DFT results

Cs$_2$Sb$_2$STe$_3$ (#1)
functional: r2SCAN
lowest ω$_{opt}$(Γ) (< 0 if imaginary): 20.08 cm-1
average high-frequency dielectric constant: 5.892
long-wavelength index of refraction (isotropic average): 2.427

hexagonal Pt$_2$Ge(11$\bar{2}$1)/hexagonal Pd$_2$Ge(11$\bar{2}$1) interface
functional: r2SCAN+rVV10
ideal work of separation: 2.98 J m⁻²
smallest cross-interface atomic separation: 2.40 Å
work function of Pt$_2$Ge minus that of Pd$_2$Ge: 0.32 eV

RbCuO (I4/mmm)
functional: r2SCAN + spin-orbit coupling
remark: The undoped crystal's own electrons and holes change the coefficient by 10 μV/K or more up to 10¹⁸ per cm³ at 900 K, and the second set's often at heavier doping and lower temperature too. Those values hang on the gap, and on giving electrons and holes the same relaxation time. r2SCAN usually makes a gap too narrow; The holes are so heavy that they may hop rather than move in bands, which the calculation assumes
thermoelectric power of the undoped crystal at 900 K with density-of-states scattering: -822 uV/K

KNaSnS$_3$ (#63)
functional: r2SCAN+rVV10
electron effective mass along the a axis: 0.21 m_0
m$_e$* along c: 0.64 m_0
m$_e$*[010]: 0.84 m_0

PtSeO3 (C2/m)
functional: r2SCAN+rVV10
V/N: 14.1 Å3/atom

Ni$_7$PtSi$_8$ (#2), at 300 K
functional: r2SCAN
frequency at which the normalised accumulated lattice thermal conductivity reaches 50%: 60 cm-1
frequency at which the normalised accumulated lattice thermal conductivity reaches 90%: 117 cm-1

RbKS (#62), electrons
functional: r2SCAN + spin-orbit coupling
maximum power factor per unit relaxation time (PF/τ) at 600 K: 6.5 ×10¹⁰ W/(m K² s)
maximum power factor per unit relaxation time (PF/τ) at 900 K: 12 ×10¹⁰ W/(m K² s)

WSn$_2$S$_2$Se$_4$ (#156)
functional: r2SCAN+rVV10
enthalpy of formation: -0.39 eV per atom

monolayer BiOBr on Au(111)
functional: r2SCAN+rVV10 with HSE06 band edges
remark: this method failed a lab check: a barrier's change between two contacts, against spectra
Φ$_{Bp}$: 3.161 eV

AgZnInF$_6$ (#163)
functional: r2SCAN
electron band mass: 0.50 m_0

Mn$_2$Rh (#62)
functional: r2SCAN
electron occupation of the 3d subshell per manganese atom: 5.5
occupied Mn 3d band centre relative to E$_F$: -3.14 eV
electron occupation of the 4d subshell per rhodium atom: 8.5
occupied Rh 4d band centre relative to E$_F$: -2.58 eV

LaScPd$_2$Si$_2$ (#164)
functional: r2SCAN
L* (CIELAB colour): 71
CIE a*: 0.00
CIELAB yellow-blue coordinate b*: -2
chroma in the CIE L*a*b* colour space: 2

Mg$_2$HgSe$_2$Te (#36)
functional: LAK
remark: doubtful: it includes the strain energy of another functional's geometry
enthalpy of formation: -0.87 eV per atom

LiBeB14 (Imma)
functional: r2SCAN
remark: has imaginary modes; without LO-TO splitting
highest phonon wavenumber at q = 0 (without LO–TO splitting): 1118 cm-1

YAl$_3$N$_4$ (#8)
functional: r2SCAN
Fröhlich coupling constant α$_h$: 2.6
dimensionless Fröhlich coupling strength for conduction electrons: 0.67

YCu$_3$Ti$_4$O$_{12}$ (#204)
functional: r2SCAN+U
V/N: 10.2 Å3/atom

MgZn$_3$O$_4$ (#31), aluminum-on-zinc substitution, site 2a at 0 0.83 0.5, in the growth that favours it most
functional: r2SCAN with HSE06 band edges
remark: further charges may be stable
midgap formation energy: -0.99 eV

NiCoGaO4 (P4122), at 300 K
functional: r2SCAN+U
median mean free path of heat carriers: 290 nm
median group velocity of heat-carrying phonons: 4.0 km/s
median relaxation time of heat-carrying phonons: 53 ps

Co$_5$PtAl$_6$ (#65)
functional: r2SCAN
V/N: 12.0 Å3/atom

C$_9$H$_{13}$N$_3$O$_5$ (#4)
functional: r2SCAN + spin-orbit coupling
spin splitting of the valence band: 0.00 meV
spin splitting Δ$_{CB}$: 0.00 meV

IrO$_3$ (#167), +2% biaxial strain in the (11-20) plane, other dimensions held
functional: MACE-MPA-0 (machine-learned potential)
E(ε) − E(0): 6.885 meV per atom
direction-averaged in-plane stress σ$_{ip}$ (positive for tension): 4.594 GPa

SrZn2SnGe (I4mm), on the lattice of SrZn2GaGe
functional: HISS
DOS near E$_F$ (about ±0.2 eV): 0.146 states/eV per atom

glassy B–H (78 at.% B and 22 at.% H, 2.230 g/cc)
functional: r2SCAN+rVV10
remark: a learned potential made the glass
modulus of elasticity: 301.959 GPa
average atomic coordination: 6.174
average nearest-neighbor bond length: 1.764 Å
ΔE$_{form}$: 0.149 eV per atom
hydrostatic pressure: 13.042 GPa

CsLiMnCl6 (P312)
functional: r2SCAN+U+rVV10
in-plane (ab) hole effective mass: 4.8 m_0
m$_h$* along c: 41 m_0

Ge$_2$N$_2$O (#36), +1.5% uniaxial strain along [100], other dimensions held
functional: HSE06+BSE
BSE refractive index at 589 nm: 2.089
observed: Ge2N2O (phase not stated): refractive index 1.8 (film, GeO2 layer nitrided by long ammonia anneal)

marcasite-type CuSe$_2$(101)/chalcopyrite MgGeAs$_2$(001) interface
functional: r2SCAN+rVV10
remark: this method failed a lab check: work of separation
ideal work of separation: 1.31 J m⁻²

Cs₂NaPCl₆ (Fm-3m, #225)
functional: HSE06
computed energy band gap: 3.45 eV

Mo$_2$Pd$_9$Cu (#123)
functional: r2SCAN
computed energy band gap: 0.00 eV

NaMg$_2$AlTe$_4$ (#31)
functional: r2SCAN+rVV10
electron occupation of the 3p subshell per aluminum atom: 1.8
electron occupation of the 5s subshell per tellurium atom: 1.8
mean energy of the filled tellurium 5s states measured from the valence band edge: -10.03 eV
electron occupation of the 5p subshell per tellurium atom: 5.0
mean energy of the filled tellurium 5p states measured from the valence band edge: -1.40 eV

SrInAsO (#186), holes
functional: HSE06 + spin-orbit coupling
maximum power factor per unit relaxation time (PF/τ) at 300 K: 6.1 ×10¹⁰ W/(m K² s)
maximum power factor per unit relaxation time (PF/τ) at 600 K: 20 ×10¹⁰ W/(m K² s)
maximum power factor per unit relaxation time (PF/τ) at 900 K: 36 ×10¹⁰ W/(m K² s)

BaRhPdSb$_2$ (#129)
functional: r2SCAN
interband part of Im ε(ω) at a photon energy of 0.5 eV: 32
interband part of Im ε(ω) at a photon energy of 0.75 eV: 31
interband part of Im ε(ω) at a photon energy of 1 eV: 26
interband part of Im ε(ω) at a photon energy of 1.25 eV: 22
interband part of Im ε(ω) at a photon energy of 1.5 eV: 15
interband part of Im ε(ω) at a photon energy of 2 eV: 9.5

YPO4 (P21/c), (001) surface, ending in O over 2 O
functional: r2SCAN
surface energy per unit area: 0.76 J m⁻²